DFT results

We ran r2SCAN+rVV10 on alpha-GeTe and found that its nearest neighbours (Ge–Te) is 2.81 Å.